- In2SeTe2 [#9], V(Se) center: r²SCAN+rVV10 with HSE06 band edges zero-phonon line for hole capture in charge state -1 1.48 eV, reorganization energy for hole capture by the q = -1 defect 0.34 eV, mean phonon energy ħω for hole capture at q = -1 11 meV, S (Huang–Rhys, lower bound) for h⁺ capture at q = -1 32.0, classical nonradiative hole-trapping barrier (defect charge -1 before capture) 0.96 eV, emission maximum assuming radiative hole capture by a center of charge -1 1.14 eV
- magnesium mercury sulfide MgHg2S3 [#36], Fe(Mg) center: r²SCAN+rVV10 with HSE06 band edges (remark: further charges may be stable) zero-phonon line for hole capture in charge state 0 1.26 eV, reorganization energy for hole capture by the q = 0 defect 0.26 eV, mean phonon energy ħω for hole capture at q = 0 30 meV, S (Huang–Rhys, lower bound) for h⁺ capture at q = 0 8.6, classical nonradiative hole-trapping barrier (defect charge 0 before capture) 0.96 eV, emission maximum assuming radiative hole capture by a center of charge 0 1.00 eV
- CdGeAsP [I212121], Co on Ge's site: r²SCAN with HSE06 band edges zero-phonon line for hole capture in charge state -2 0.71 eV, reorganization energy for hole capture by the q = -2 defect 0.06 eV, emission maximum assuming radiative hole capture by a center of charge -2 0.64 eV, emission FWHM at 300 K for hole capture in charge state -2 0.13 eV
- barium tin telluride Ba5SnTe6 [#12], In(Sn) center: r²SCAN+rVV10 with HSE06 band edges 0–0 transition energy for electron capture starting from charge state 0 1.35 eV, lattice reorganization energy λ (e⁻ capture, initial q = 0) 0.41 eV, mean phonon energy Eph for capture of an electron by the 0 charge state 10 meV, lower-bound Huang-Rhys factor for capture of an electron by the defect with charge 0 40.1, classical energy barrier to non-radiative electron capture by the defect in charge state 0 0.52 eV, emission peak energy for radiative electron capture in charge state 0 0.93 eV
- Ge2ON2 [Cmc21], interstitial N: r²SCAN with HSE06 band edges (remark: further charges may be stable) 0–0 transition energy for electron capture starting from charge state +1 3.26 eV, lattice reorganization energy λ (e⁻ capture, initial q = +1) 1.63 eV, emission peak energy for radiative electron capture in charge state +1 1.63 eV, emission FWHM at 300 K for electron capture in charge state +1 0.88 eV
- tungstenite (tungsten disulphide) [#194], H(S) center: HSE06 zero-phonon line for hole capture in charge state -1 1.07 eV, reorganization energy for hole capture by the q = -1 defect 0.20 eV, mean phonon energy ħω for hole capture at q = -1 74 meV, classical nonradiative hole-trapping barrier (defect charge -1 before capture) 0.94 eV, emission maximum assuming radiative hole capture by a center of charge -1 0.87 eV, emission FWHM at 300 K for hole capture in charge state -1 0.30 eV
- 3C-carborundum [#216], Cu(C) center: HSE06 (remark: further charges may be stable) zero-phonon line for hole capture in charge state +2 1.17 eV, reorganization energy for hole capture by the q = +2 defect 0.72 eV, mean phonon energy ħω for hole capture at q = +2 52 meV, classical nonradiative hole-trapping barrier (defect charge +2 before capture) 0.07 eV
- CdSb-type zinc monoarsenide, Se(As) center: r²SCAN with HSE06 band edges zero-phonon line for hole capture in charge state -1 0.52 eV, reorganization energy for hole capture by the q = -1 defect 0.39 eV, mean phonon energy ħω for hole capture at q = -1 14 meV, S (Huang–Rhys, lower bound) for h⁺ capture at q = -1 28.8, classical nonradiative hole-trapping barrier (defect charge -1 before capture) 0.01 eV
- rhombohedral perovskite lanthanum gallium oxide, Ni(Ga) center: r²SCAN with HSE06 band edges (remark: further charges may be stable) 0–0 transition energy for electron capture starting from charge state 0 3.44 eV, lattice reorganization energy λ (e⁻ capture, initial q = 0) 1.02 eV, mean phonon energy Eph for capture of an electron by the 0 charge state 72 meV, lower-bound Huang-Rhys factor for capture of an electron by the defect with charge 0 14.1, emission peak energy for radiative electron capture in charge state 0 2.42 eV
- α-molybdenum(IV) telluride, F(Te) center: r²SCAN+rVV10 with HSE06 band edges zero-phonon line for hole capture in charge state 0 0.76 eV, reorganization energy for hole capture by the q = 0 defect 0.38 eV, mean phonon energy ħω for hole capture at q = 0 15 meV, S (Huang–Rhys, lower bound) for h⁺ capture at q = 0 25.5, classical nonradiative hole-trapping barrier (defect charge 0 before capture) 0.10 eV, emission maximum assuming radiative hole capture by a center of charge 0 0.38 eV
- Li2Mg2O12S3 [#60], V(Li) center: r²SCAN with HSE06 band edges (remark: further charges may be stable) 0–0 transition energy for electron capture starting from charge state 0 5.72 eV, lattice reorganization energy λ (e⁻ capture, initial q = 0) 1.46 eV, mean phonon energy Eph for capture of an electron by the 0 charge state 91 meV, lower-bound Huang-Rhys factor for capture of an electron by the defect with charge 0 16.1, classical energy barrier to non-radiative electron capture by the defect in charge state 0 3.11 eV, emission peak energy for radiative electron capture in charge state 0 4.26 eV
- ordered Mg0.75Zn0.25O [#65], N(O) center, Wyckoff position 4h (0.25, 0, 0.5): r²SCAN with HSE06 band edges 0–0 transition energy for electron capture starting from charge state 0 3.09 eV, mean phonon energy Eph for capture of an electron by the 0 charge state 66 meV, emission peak energy for radiative electron capture in charge state 0 1.96 eV
- α-trisilicon tetranitride, As(i) center: r²SCAN with HSE06 band edges (remark: further charges may be stable) 0–0 transition energy for electron capture starting from charge state +1 3.40 eV, lattice reorganization energy λ (e⁻ capture, initial q = +1) 1.37 eV, mean phonon energy Eph for capture of an electron by the +1 charge state 63 meV, lower-bound Huang-Rhys factor for capture of an electron by the defect with charge +1 21.8, classical energy barrier to non-radiative electron capture by the defect in charge state +1 0.75 eV, emission peak energy for radiative electron capture in charge state +1 2.03 eV
- magnesium disulfate [#2], Li(Mg) center, Wyck. 1a, frac. coords. 0 0 0: r²SCAN with HSE06 band edges (remark: further charges may be stable) 0–0 transition energy for electron capture starting from charge state 0 5.77 eV, lattice reorganization energy λ (e⁻ capture, initial q = 0) 1.57 eV, mean phonon energy Eph for capture of an electron by the 0 charge state 94 meV, lower-bound Huang-Rhys factor for capture of an electron by the defect with charge 0 16.7, classical energy barrier to non-radiative electron capture by the defect in charge state 0 2.80 eV, emission peak energy for radiative electron capture in charge state 0 4.20 eV
- scheelite-type barium tungsten oxide, N(O) center: r²SCAN with HSE06 band edges 0–0 transition energy for electron capture starting from charge state 0 3.62 eV, lattice reorganization energy λ (e⁻ capture, initial q = 0) 0.90 eV, mean phonon energy Eph for capture of an electron by the 0 charge state 70 meV, lower-bound Huang-Rhys factor for capture of an electron by the defect with charge 0 12.9, emission peak energy for radiative electron capture in charge state 0 2.72 eV
- Na2HfSi2O7 [P-1], N on O's site, site 2i at 0.22 0.61 0.83: r²SCAN with HSE06 band edges (remark: further charges may be stable) 0–0 transition energy for electron capture starting from charge state 0 4.11 eV, lattice reorganization energy λ (e⁻ capture, initial q = 0) 1.43 eV, mean phonon energy Eph for capture of an electron by the 0 charge state 83 meV, lower-bound Huang-Rhys factor for capture of an electron by the defect with charge 0 17.1, classical energy barrier to non-radiative electron capture by the defect in charge state 0 1.26 eV, emission peak energy for radiative electron capture in charge state 0 2.68 eV
- calcium zinc fluoride CaZnF4 [#88], Ca(Zn) center: r²SCAN with HSE06 band edges 0–0 transition energy for electron capture starting from charge state +1 6.01 eV, lattice reorganization energy λ (e⁻ capture, initial q = +1) 2.84 eV, mean phonon energy Eph for capture of an electron by the +1 charge state 53 meV, lower-bound Huang-Rhys factor for capture of an electron by the defect with charge +1 53.3, classical energy barrier to non-radiative electron capture by the defect in charge state +1 0.88 eV, emission peak energy for radiative electron capture in charge state +1 3.17 eV
- SrY2Si3O10 [P-1], N on O's site, site 2i at 0.24 0.89 0.49: r²SCAN with HSE06 band edges 0–0 transition energy for electron capture starting from charge state 0 4.13 eV, lattice reorganization energy λ (e⁻ capture, initial q = 0) 1.44 eV, mean phonon energy Eph for capture of an electron by the 0 charge state 81 meV, lower-bound Huang-Rhys factor for capture of an electron by the defect with charge 0 17.8, classical energy barrier to non-radiative electron capture by the defect in charge state 0 1.25 eV, emission peak energy for radiative electron capture in charge state 0 2.69 eV
- double perovskite Ba2CaO6Te, Sb(Te) center: r²SCAN with HSE06 band edges 0–0 transition energy for electron capture starting from charge state 0 4.14 eV, lattice reorganization energy λ (e⁻ capture, initial q = 0) 1.29 eV, mean phonon energy Eph for capture of an electron by the 0 charge state 51 meV, lower-bound Huang-Rhys factor for capture of an electron by the defect with charge 0 25.5, classical energy barrier to non-radiative electron capture by the defect in charge state 0 1.57 eV, emission peak energy for radiative electron capture in charge state 0 2.85 eV